First-principles data

Within DFT (r2SCAN), the In-Bi compound InBi in P4/nmm (-1% [110] uniaxial strain) is found to have a lattice constant a of 4.849 Å, a lattice constant c of 5.364 Å, a density of 8.528 g/cm³, a mean distance to the nearest neighbour of 3.084 Å, a shortest distance from Bi to its first shell of neighbours of 3.084 Å and a longest distance from Bi to its first shell of neighbours of 3.084 Å. In the lab, unstrained InBi (B10, P4/nmm) shows a = 5.015, c = 4.771 Å.
Within r²SCAN+rVV10 shifted to the HSE06 gap, cesium lead chloride (CsPbCl₅) in Immm is found to have a refractive index at long wavelengths of 1.92, an electronic permittivity of 3.69, a refractive index at 589 nm of 2.07, a birefringence at long wavelengths of 0.076, a birefringence at 589 nm of 0.055 and an onset of direct absorption at 1 per μm of 2.51 eV.
Within DFT (r2SCAN), the (10-13) surface of TiNiSn in P63mc (no spin) (remark: may be polar) is found to have a surface energy of 1.9 J/m2.
yttrium magnesium germanide (YMgGe) in Pnma was studied in DFT (r2SCAN), where its bulk modulus equals 71 GPa.
Within DFT (r2SCAN), scheelite-type YVO₄ (300 K) is found to have a lattice thermal conductivity of 7.2 W/(m K), an isotopically pure lattice thermal conductivity of 7.3 W/(m K), a lattice thermal conductivity in 100 nm grains of 5.5 W/(m K), a lattice thermal diffusivity of 2.8 mm²/s, an isochoric heat capacity of 2.60 MJ/(m³ K) and a heat capacity weighted anharmonic linewidth percent of frequency of 1.6. In the lab, YVO4 (I41/amd) shows a thermal conductivity of 9.5 W/(m K) (single crystal, along c, undoped, approximate literature average).
Within DFT (r2SCAN), RuRh4Pd in P4/mmm is found to have a resistivity times mean free path along worst axis of 6.15 ×10⁻¹⁶ Ω m² and a spin polarisation of current of -8 %.
Within DFT-LDA, Zr₄N₃O in Cmmm (remark: doubtful: it includes the strain energy of another functional's geometry) is found to have a formation energy of -2.6 eV/atom.
IrPS in P213 (+1.2% uniaxial strain along [001]) was studied in DFT (r2SCAN) (remark: without LO-TO splitting), where its highest zone-center phonon equals 471 cm-1.